Simulation summary

| crystal | symmetry | system | theory | remark | result |
|---|---|---|---|---|---|
| CrIrGa2 | Fm-3m | (110) surface, 10.7 Å film | DFT-LDA | - | E_vac − EF 4.9 eV |
| RuIrGa2 | P4/mmm, #123 | - | GGA-PBEsol | - | V/N 14 Å3/atom |
| CsIrPoO6 | Imma, #74 | - | r²SCAN | - | main component Vzz of the EFG tensor at Cs -0.74 ×10²¹ V/m²; cesium electric field gradient (EFG) asymmetry parameter 0.21; magnitude of e²qQ/h at the Cs site 0.062 MHz; highest-frequency Cs NQR line 0.013 MHz; main component Vzz of the EFG tensor at Po -12.1 ×10²¹ V/m² |
| TiAu3 | I4/mmm, #139 | - | r²SCAN | - | V/N 17 Å3/atom |
| CsVI6 | C2/m | - | r²SCAN | doubtful: it relaxed to a cell whose proportions differ from the given one's by over 8% | lowest optical-branch frequency at the BZ center (negative for an imaginary mode) 23.43 cm-1 |
| Zn3InGaO6 | R3m | Si on Ga's site | HSE | - | (+/0) charge transition level above the VBM 2.77 eV; (+/0) charge transition level below the CBM 0.03 eV |
| film of Hf5Al3N (10-10) (P6_3/mcm) on Cu2SnS3 (010) (Cc) | - | - | r²SCAN+rVV10 | - | shortest nearest-neighbour distance across the interface 2.25 angstrom; interface dipole Δ -0.19 eV |
| MgInAlTe4 | I-4, #82 | - | r²SCAN+rVV10 | - | net magnetization 0.0 μ_B/atom |
| Sr2ThCu2S5 | C2/m, #12 | - | SG4 | - | lowest optical-branch frequency at the BZ center (negative for an imaginary mode) 58.74 cm-1 |
| MgNbIrZn | F-43m, #216 | - | r²SCAN | - | formation energy per atom -0.4 eV atom⁻¹ |
| Ag2GeSiTe4 | Fmm2, #42 | - | PET-OMat-S (machine-learned potential) | - | formation energy per atom 0.0 eV atom⁻¹ |
| CuNiMnSe3 | P2_1/m, #11 | - | r²SCAN+rVV10 | - | local magnetic moment on Cu -0.08 Bohr magnetons; local magnetic moment on Ni -0.78 Bohr magnetons; local magnetic moment on Mn 3.65 Bohr magnetons |